DFT results

With DFT (r2SCAN), we obtain for AuAg (#51) a calculated band gap with spin-orbit coupling of 0.00 eV. With DFT (r2SCAN), we obtain for Ca3MgAu4 (P4/mmm) a calculated band gap with spin-orbit coupling of 0.00 eV. Calculations on SnVSe4 (C2/m) with r²SCAN+rVV10 yield a calculated band gap with spin-orbit coupling of 0.00 eV. Calculations on Pd2Co2TiHf2As4 (#6) with DFT (r2SCAN) yield a calculated band gap with spin-orbit coupling of 0.00 eV. Calculations on Ir2CuO6 (#136) with DFT (r2SCAN) yield a calculated band gap with spin-orbit coupling of 0.00 eV. Calculations on RbTl2TaTe4 (I222) with hybrid DFT (HSE06) yield a calculated band gap with spin-orbit coupling of 0.00 eV. With DFT (r2SCAN), we obtain for NpPdSrS3 (#11) a calculated band gap with spin-orbit coupling of 0.00 eV. With hybrid DFT (HSE06), we obtain for Y6P2Te3S (C2/m) a calculated band gap with spin-orbit coupling of 0.00 eV. With DFT (r2SCAN), we obtain for CuPt4Mo (#12) a calculated band gap with spin-orbit coupling of 0.00 eV. With DFT (r2SCAN), we obtain for Ta10Ga6B (P-31m) a calculated band gap with spin-orbit coupling of 0.00 eV. Calculations on W5VNb4 (#123) with DFT (r2SCAN) yield a calculated band gap with spin-orbit coupling of 0.00 eV. With DFT (r2SCAN), we obtain for Zn4PtPd5 (#123) a calculated band gap with spin-orbit coupling of 0.00 eV.